According to r²SCAN+U, Na2Ti3Cl8 (C2/m) has an EFG tensor eigenvalue V_zz for Na of -0.46 ×10²¹ V/m², a (V_xx − V_yy)/V_zz at the Na site of 0.13, a Na quadrupolar coupling constant C_Q (absolute value) of 1.16 MHz and a highest Na NQR frequency of 0.583 MHz.